DFT results

Compound  Space group  Theory  Result
Si2SnGe  P-4m2  PET-OMat-S (machine-learned potential)  cell volume 99.47 Å³; number of atoms in the cell 4; volume per atom 24.87 Å³
Ga2NP  P3m1  MACE-MPA-0 (machine-learned potential)  cell volume (Z = 1) 64.39 Å³
CdDyCsTe3  Cmcm  HSEsol  cell volume (24 atoms) 878.2 Å³
FeCN2 (iron carbodiimide)  P63/mmc  DFT (r2SCAN)  cell volume (Z = 2) 81.60 Å³
Ni4Pd4Ge3Si5  Pm  DFT (r2SCAN)  cell volume (16 atoms) 221.8 Å³
Be2BaSe3  Cmcm  r2SCAN+rVV10  cell volume (Z = 4) 541.9 Å³; volume per atom 22.58 Å³
Zn11CuHf  C2/m  DFT (r2SCAN)  cell volume 369.7 Å³; number of formula units Z 2
chalcopyrite CuBSe2  -  AM05  cell volume (Z = 4) 266.3 Å³
W3Ta13  Amm2  DFT (r2SCAN)  cell volume (Z = 2) 562.9 Å³; volume per atom 17.59 Å³
ScZrP4  P6/mmm  DFT (PBEsol)  cell volume (Z = 1) 96.29 Å³; volume per atom 16.05 Å³
MoPt2-type Ni2V  -  DFT (PBEsol)  cell volume 65.93 Å³; number of formula units Z 2
Ba4LiN2F3  C2/m  DFT (r2SCAN)  cell volume (Z = 2) 436.8 Å³